Calculated properties

When ML PtSe2 on a Ru(10-11) electrode is calculated with r2SCAN+rVV10 (remark: the sheet didn't stay whole), the work of separation without relaxation is 2.15 J/m², the height of the monolayer above the substrate surface is 2.02 angstrom, the contact work function is 5.04 eV and the ΔE_vac on adding the sheet is 0.0358 eV.

When ML HfS2 on a Cd(0001) electrode is calculated with r2SCAN+rVV10, the work of separation without relaxation is 0.481 J/m², the height of the monolayer above the substrate surface is 3.033 angstrom, the contact work function is 4.049 eV and the ΔE_vac on adding the sheet is 1.002 eV.

We ran r2SCAN+rVV10 on ML antimonene on a VTe2 electrode and found that its work of separation without relaxation is 0.234 J/m², its height of the monolayer above the substrate surface is 3.71 angstrom, its contact work function is 4.83 eV and its ΔE_vac on adding the sheet is -0.144 eV.

When ML MoSSe (S side down) on a Nb2CS2 electrode is calculated with r2SCAN+rVV10, the work of separation without relaxation is 0.364 J/m², the height of the monolayer above the substrate surface is 3.08 angstrom, the contact work function is 5.78 eV and the ΔE_vac on adding the sheet is -0.933 eV.

When monolayer MoSe2 on ZrSiSe is calculated with r2SCAN+rVV10, the work of separation without relaxation is 0.295 J/m², the height of the monolayer above the substrate surface is 3.425 angstrom, the contact work function is 4.968 eV and the ΔE_vac on adding the sheet is 0.054 eV.

When ML α-In2Se3 (octahedral In down) on a TiS2 electrode is calculated with r2SCAN+rVV10, the work of separation without relaxation is 0.248 J/m², the height of the monolayer above the substrate surface is 3.28 angstrom, the contact work function is 5.998 eV and the ΔE_vac on adding the sheet is -1.507 eV.

We ran r2SCAN+rVV10 on ML MoSSe (S side down) on a Rh(100) electrode and found that its work of separation without relaxation is 1.986 J/m², its height of the monolayer above the substrate surface is 2.037 angstrom, its contact work function is 5.197 eV and its ΔE_vac on adding the sheet is -0.833 eV.

When ML GaTe on a 1T-TaSe2 electrode is calculated with r2SCAN+rVV10, the work of separation without relaxation is 0.248 J/m², the height of the monolayer above the substrate surface is 3.58 angstrom, the contact work function is 4.83 eV and the ΔE_vac on adding the sheet is -0.138 eV.

We ran r2SCAN+rVV10 on monolayer MoSSe (Se side down) on Bi(0001) and found that its work of separation without relaxation is 0.281 J/m², its height of the monolayer above the substrate surface is 3.418 angstrom, its contact work function is 3.920 eV and its ΔE_vac on adding the sheet is 0.790 eV.

We ran r2SCAN+rVV10 on ML HfS2 on a RuO2(110) electrode and found that its work of separation without relaxation is 0.329 J/m², its height of the monolayer above the substrate surface is 2.43 angstrom, its contact work function is 5.50 eV and its ΔE_vac on adding the sheet is 0.0236 eV.

We ran r2SCAN+rVV10 on monolayer PtTe2 on TiN(100) and found that its work of separation without relaxation is 0.800 J/m², its height of the monolayer above the substrate surface is 3.01 angstrom, its contact work function is 2.86 eV and its ΔE_vac on adding the sheet is 1.48 eV.

When ML SnSe2 on a Cd(0001) electrode is calculated with r2SCAN+rVV10, the work of separation without relaxation is 0.661 J/m², the height of the monolayer above the substrate surface is 2.93 angstrom, the contact work function is 3.91 eV and the ΔE_vac on adding the sheet is 1.13 eV.

We ran r2SCAN+rVV10 on ML PdS2 on a VTe2 electrode and found that its work of separation without relaxation is 0.292 J/m², its height of the monolayer above the substrate surface is 3.305 angstrom, its contact work function is 4.799 eV and its ΔE_vac on adding the sheet is 0.111 eV.

When ML BiOI on a W(111) electrode is calculated with r2SCAN+rVV10 (remark: the sheet didn't stay whole), the work of separation without relaxation is 0.903 J/m², the height of the monolayer above the substrate surface is 2.544 angstrom, the contact work function is 4.292 eV and the ΔE_vac on adding the sheet is -0.147 eV.

We ran r2SCAN+rVV10 on ML phosphorene on a Fe(110) electrode (remark: the sheet didn't stay whole) and found that its work of separation without relaxation is 3.86 J/m², its height of the monolayer above the substrate surface is 1.78 angstrom, its contact work function is 5.06 eV and its ΔE_vac on adding the sheet is -0.564 eV.

We ran r2SCAN+rVV10 on ML MoS2 on a NbS2 electrode and found that its work of separation without relaxation is 0.309 J/m², its height of the monolayer above the substrate surface is 3.266 angstrom, its contact work function is 6.298 eV and its ΔE_vac on adding the sheet is -0.347 eV.